DFT results

[HSE03] silver(I) selenide (space group P-3m1) (remark: without LO-TO splitting): maximum zone-center phonon frequency (no LO-TO splitting) = 105 cm⁻¹
[DFT-LDA] Sn7C (space group Pmm2), +1.5% uniaxial strain along [001]: lowest Γ-point phonon frequency excluding acoustic modes (imaginary reported as negative) = 39.13 cm⁻¹
[r²SCAN] HgGaAlS4 (space group I-4): shortest Al–S distance = 2.26 Å, shortest Ga–S distance = 2.28 Å, shortest Hg–S distance = 2.56 Å
[r²SCAN] Zr2NiP2 (space group P63/mmc): wavelength at the reflectance minimum = 440 nm, reflectance at the dip = 41 %
[GGA-PBEsol] Zr4CrCo3As4 (space group Pm): net spin moment = 0.00 μB per atom
[r²SCANh] Sr16Y7Bi8MnO48 (space group P-1) (remark: the magnetic order is undecided): maximum local moment m_max = 3.40 μ_B, saturation magnetization = 0.04 T
[r²SCAN] K2PbCuF8 (space group P-1): shortest Cu–F distance = 1.82 Å, shortest Pb–F distance = 2.05 Å, shortest K–F distance = 2.58 Å
[DFT-LDA] ordered Mg0.4Cd0.6Se0.2Te0.8(11-20) (space group R3m), 4.5 Å film: surface ionization energy = 5.87 eV
[r²SCAN+rVV10] KScGeTe3 (space group P21/m): enthalpy of formation = -1.00 eV/atom
[r²SCAN+rVV10] fcc Ag(110)/hexagonal MnTe(0001) (remark: this method failed a lab check: work of separation): separation work = 1.00 J/m^2
[r²SCAN] Sc3RhPdGa3Ge (space group P-6): mean Sc Bader volume = 11.3 Å³, mean Rh Bader volume = 21.6 Å³, mean Pd Bader volume = 24.3 Å³, mean Ga Bader volume = 17.0 Å³, mean Ge Bader volume = 25.3 Å³
[r²SCAN] Zr2CrPt (space group P4/mmm): enthalpy of formation = -0.45 eV/atom
[optPBE-vdW] Ti3SiGe (space group Cmcm): enthalpy of formation = -0.39 eV/atom
[HSE06 with spin–orbit coupling] ordered In1.5Al0.5F3 (space group Fmmm): intrinsic carrier concentration at 900 K = 3.4e+15 per cm³
[r²SCAN+rVV10 with HSE06 band edges] barium ditelluride (space group I4/mcm), selenium replacing tellurium: unpaired electron count at charge 0 = 0.00, unpaired electron count at charge -1 = 1
[r²SCAN+rVV10] PuBrCl (space group P3m1): free-carrier plasma energy without interband screening = 0.59 eV, lowest unscreened intraband plasma energy over electric-field directions = 0.31 eV, lowest plasmon energy ħω_pl = 12.52 eV, absorptance averaged over the solar spectrum in the opaque limit = 73 %, VLT (10 nm film) = 86 %, spectral extent of optical hyperbolicity = 0.00 eV